Compound  Space group  Method  Result
monoclinic Tb2Pt9Ge3  C2/c, No. 15  r2SCAN meta-GGA  occupation n_5d per Tb atom 2.1; band center ε_5d − E_F of occupied Tb states -3.62 eV; occupation n_5d per Pt atom 9.0; band center ε_5d − E_F of occupied Pt states -3.65 eV; occupation n_4s per Ge atom 1.4; band center ε_4s − E_F of occupied Ge states -10.01 eV
trigonal HfZr2Mn8Al  P3m1, No. 156  r2SCAN meta-GGA  occupation n_5d per Hf atom 3.2; band center ε_5d − E_F of occupied Hf states -2.06 eV; occupation n_4d per Zr atom 3.3; band center ε_4d − E_F of occupied Zr states -1.77 eV; occupation n_3d per Mn atom 5.7; band center ε_3d − E_F of occupied Mn states -2.74 eV
tetragonal Ba2FeReO6  I4/mmm, No. 139  r²SCAN+U  occupation n_5p per Ba atom 5.9; band center ε_5p − E_F of occupied Ba states -12.72 eV; occupation n_3d per Fe atom 6.1; band center ε_3d − E_F of occupied Fe states -4.43 eV; occupation n_5d per Re atom 4.0; band center ε_5d − E_F of occupied Re states -6.14 eV
orthorhombic Rh5Pt6In  Cmmm, No. 65  r2SCAN meta-GGA  occupation n_4d per Rh atom 8.2; band center ε_4d − E_F of occupied Rh states -2.67 eV; occupation n_5d per Pt atom 8.9; band center ε_5d − E_F of occupied Pt states -3.62 eV; occupation n_5s per In atom 1.1; band center ε_5s − E_F of occupied In states -7.04 eV
cubic Cs4NaHg3F12  Im-3m, No. 229  r2SCAN meta-GGA  occupation n_5p per Cs atom 6.0; band center ε_5p − E_F of occupied Cs states -5.80 eV; occupation n_5d per Hg atom 9.8; band center ε_5d − E_F of occupied Hg states -4.59 eV; occupation n_2p per F atom 5.7; band center ε_2p − E_F of occupied F states -2.44 eV
NaPdPu2S4  Cmcm  r2SCAN meta-GGA  occupation n_4d per Pd atom 9.1; band center ε_4d − E_F of occupied Pd states -2.65 eV; occupation n_6d per Pu atom 2.2; occupation n_5f per Pu atom 5.2; band center ε_5f − E_F of occupied Pu states -1.12 eV; occupation n_3p per S atom 4.5
orthorhombic Y3PdPt2InSn2  Amm2, No. 38  r2SCAN meta-GGA  occupation n_4d per Y atom 2.1; band center ε_4d − E_F of occupied Y states -2.67 eV; occupation n_4d per Pd atom 9.3; band center ε_4d − E_F of occupied Pd states -3.73 eV; occupation n_5d per Pt atom 9.0; band center ε_5d − E_F of occupied Pt states -3.51 eV
ScAu5Zn6  Immm  r2SCAN meta-GGA  occupation n_3d per Sc atom 2.2; band center ε_3d − E_F of occupied Sc states -2.40 eV; occupation n_5d per Au atom 9.7; band center ε_5d − E_F of occupied Au states -5.29 eV; occupation n_3d per Zn atom 10; band center ε_3d − E_F of occupied Zn states -7.90 eV
monoclinic Ba2Mn(HPO4)2(H2PO4)2  P21/c, No. 14  r²SCAN+U  occupation n_3p per P atom 1.1; occupied P 3p band centre relative to the VBM -6.26 eV; occupation n_2p per O atom 5.1; occupied O 2p band centre relative to the VBM -4.02 eV
monoclinic 1T'-tungsten(IV) telluride  -  r²SCAN+rVV10  occupation n_5d per W atom 5.1; band center ε_5d − E_F of occupied W states -2.77 eV; occupation n_5s per Te atom 1.8; band center ε_5s − E_F of occupied Te states -11.50 eV; occupation n_5p per Te atom 4.1; band center ε_5p − E_F of occupied Te states -3.29 eV
tetragonal HfRh5Ge  P4/mmm, No. 123  r2SCAN meta-GGA  occupation n_5d per Hf atom 2.8; band center ε_5d − E_F of occupied Hf states -2.71 eV; occupation n_4d per Rh atom 8.3; band center ε_4d − E_F of occupied Rh states -2.47 eV; occupation n_4s per Ge atom 1.3; band center ε_4s − E_F of occupied Ge states -9.58 eV
monoclinic KCuPO4·H2O  P21/c, No. 14  r²SCAN+U  occupation n_3p per K atom 6.0; occupied K 3p band centre relative to the VBM -11.11 eV; occupation n_3d per Cu atom 9.2; occupied Cu 3d band centre relative to the VBM -3.31 eV; occupation n_1s per H atom 0.4; occupied H 1s band centre relative to the VBM -6.50 eV
hexagonal Sc3Ru3BP2  P-62m, No. 189  r2SCAN meta-GGA  occupation n_3d per Sc atom 1.9; band center ε_3d − E_F of occupied Sc states -2.79 eV; occupation n_4d per Ru atom 7.3; band center ε_4d − E_F of occupied Ru states -2.62 eV; occupation n_2p per B atom 2.5; band center ε_2p − E_F of occupied B states -3.72 eV
tetragonal LaIrGa2Al4  P4/mmm, No. 123  r2SCAN meta-GGA  occupation n_5d per La atom 2.2; band center ε_5d − E_F of occupied La states -2.48 eV; occupation n_4f per La atom 0.2; band center ε_4f − E_F of occupied La states -1.43 eV; occupation n_5d per Ir atom 8.3; band center ε_5d − E_F of occupied Ir states -3.29 eV
Ti5NbRh2  I4/mmm  r2SCAN meta-GGA  occupation n_3d per Ti atom 2.9; band center ε_3d − E_F of occupied Ti states -1.60 eV; occupation n_4d per Nb atom 4.6; band center ε_4d − E_F of occupied Nb states -1.58 eV; occupation n_4d per Rh atom 8.3; band center ε_4d − E_F of occupied Rh states -3.16 eV
monoclinic LiCaGdSe3  C2/m, No. 12  r2SCAN meta-GGA  occupation n_5d per Gd atom 1.9; occupation n_4f per Gd atom 7.1; occupied Gd 4f band centre relative to the VBM -4.58 eV; occupation n_4p per Se atom 5.0; occupied Se 4p band centre relative to the VBM -1.83 eV